According to r2SCAN meta-GGA, Na2PtP2 (Cmcm, orthorhombic) has a volume of the conventional unit cell (Z = 4) of 424.1 Å³.

At the r2SCAN meta-GGA level, Sr3In4Ga2 (C2/m, monoclinic) shows a volume of the conventional unit cell of 517.3 Å³, a number of formula units Z of 2 and a volume per atom of 28.74 Å³.

According to r2SCAN meta-GGA, ordered MoAs0.25P1.75 (P3m1, trigonal) has a volume of the conventional unit cell (12 atoms) of 200.6 Å³.

According to DFT-LDA, MgHfNiZn (F-43m, cubic) has a volume of the conventional unit cell (Z = 4) of 239.2 Å³.